Simulation summary

Formula, Space group, Functional, Result
NbI2Br2, Immm, r2SCAN+rVV10, electron effective mass along [001] 1.3 m_0; a-axis electron effective mass 2.4 m_0; electron mass parallel to the b-axis 3.1 m_0
C20H11NO2, C2/c, r2SCAN+rVV10, electron mass parallel to the b-axis 3.5 m_0; effective mass of electrons at an angle of 8° to [101] 5.1 m_0; electron effective mass along [10−1] 12 m_0
CsPaSe2Cl, P21/m, r2SCAN+rVV10, electron mass parallel to the b-axis 9.5 m_0
Na4OsH6, R-3c, r2SCAN, electron eff. mass (ab plane) 0.70 m_0; electron effective mass along [001] 0.64 m_0
SrYCuS3, Cmcm, r2SCAN, a-axis electron effective mass 0.39 m_0; electron mass parallel to the b-axis 0.93 m_0; electron effective mass along [001] 1.1 m_0
RbK3(SO4)2, P-3m1, r2SCAN, electron eff. mass (ab plane) 0.66 m_0; electron effective mass along [001] 0.65 m_0
Zr2O3, Pnma, r2SCAN, electron mass parallel to the b-axis 0.24 m_0; electron effective mass along [001] 0.78 m_0; a-axis electron effective mass 2.0 m_0
Cu3TaTe3Se, R3m, r2SCAN+rVV10, electron eff. mass (ab plane) 0.99 m_0; electron effective mass along [001] 1.1 m_0
Rb2TlAcF8, P2/m, r2SCAN, a-axis electron effective mass 0.79 m_0; electron mass parallel to the b-axis 1.3 m_0; m_e* (⊥ ab) 1.6 m_0
FrK5F6, C2/m, r2SCAN, electron effective mass m_e* at 20° from the (001) normal 0.49 m_0; effective electron mass m*_e (⊥ to that direction) 0.50 m_0
ordered CdGeAs1.5P0.5, C2, r2SCAN+rVV10, effective mass of electrons at an angle of 8° to the normal of the (100) plane 0.040 m_0; electron effective mass at 8° from the c axis 0.055 m_0; electron mass parallel to the b-axis 0.057 m_0
YF3, P63/m, r2SCAN, electron eff. mass (ab plane) 2.0 m_0; electron effective mass along [001] 2.2 m_0
Ag2PS3, P212121, r2SCAN, a-axis electron effective mass 0.42 m_0; electron mass parallel to the b-axis 0.53 m_0; electron effective mass along [001] 3.5 m_0
C10H18N2NiO8, P21/c, r2SCAN+rVV10, electron effective mass along [001] 4.1 m_0; electron mass parallel to the b-axis 30 m_0
Ag3MoCl7, Cm, r2SCAN+U+rVV10, electron mass parallel to the b-axis 0.73 m_0; effective mass of electrons at an angle of 8° to the normal of the (100) plane 3.4 m_0; electron effective mass at 8° from the c axis 5.2 m_0
Mn2Nb2O7, C2/m, r2SCAN+U, effective mass of electrons at an angle of 17° to the normal of the (100) plane 1.9 m_0; electron effective mass at 17° from the c axis 2.8 m_0; electron mass parallel to the b-axis 8.0 m_0